Calculated properties

crystal & space group & theory & result \\
\hline
LaNiZn11 & C2/m & r2SCAN & Zn 3d orbital occupancy per atom 10; occupied Zn 3d band center relative to the Fermi level -7.59 eV \\
Zr2VPd & P4/mmm & r2SCAN & Zr 4d orbital occupancy per atom 3.1; occupied Zr 4d band center relative to the Fermi level -1.94 eV; V 3d orbital occupancy per atom 3.9; occupied V 3d band center relative to the Fermi level -1.41 eV; Pd 4d orbital occupancy per atom 9.2; occupied Pd 4d band center relative to the Fermi level -3.86 eV \\
NiSc$_{2}$Sn & No. 11 & r2SCAN & Sc 3d orbital occupancy per atom 1.9; occupied Sc 3d band center relative to the Fermi level -1.89 eV; Ni 3d orbital occupancy per atom 8.9; occupied Ni 3d band center relative to the Fermi level -2.10 eV; Sn 5s orbital occupancy per atom 1.4; occupied Sn 5s band center relative to the Fermi level -7.98 eV \\
C$_{29}$H$_{29}$NO$_{8}$S$_{2}$ & No. 1 & r²SCAN+rVV10 & N 2p orbital occupancy per atom 3.6; band center ε_2p − E$_{VBM}$ of occupied N states -4.58 eV; S 3p orbital occupancy per atom 1.5; band center ε_3p − E$_{VBM}$ of occupied S states -7.05 eV \\
Ca2Bi2O2Se3 & C2/m & r2SCAN & Bi 6s orbital occupancy per atom 1.8; band center ε_6s − E$_{VBM}$ of occupied Bi states -10.23 eV; Bi 6p orbital occupancy per atom 1.8; band center ε_6p − E$_{VBM}$ of occupied Bi states -4.07 eV; O 2p orbital occupancy per atom 5.2; band center ε_2p − E$_{VBM}$ of occupied O states -3.53 eV \\
AuSb$_{2}$Sn$_{3}$ & No. 71 & r²SCAN+rVV10 & Sb 5s orbital occupancy per atom 1.7; occupied Sb 5s band center relative to the Fermi level -9.13 eV; Sb 5p orbital occupancy per atom 3.2; occupied Sb 5p band center relative to the Fermi level -3.26 eV \\
Ba$_{4}$Bi$_{5}$Sn$_{2}$ & No. 10 & r²SCAN+rVV10 & Ba 5p orbital occupancy per atom 6.0; occupied Ba 5p band center relative to the Fermi level -13.88 eV; Sn 5s orbital occupancy per atom 1.6; occupied Sn 5s band center relative to the Fermi level -7.12 eV; Sn 5p orbital occupancy per atom 3.2; occupied Sn 5p band center relative to the Fermi level -2.17 eV \\
CaPdSi & No. 198 & r2SCAN & Pd 4d orbital occupancy per atom 9.4; occupied Pd 4d band center relative to the Fermi level -3.96 eV; Si 3p orbital occupancy per atom 3.3; occupied Si 3p band center relative to the Fermi level -2.72 eV \\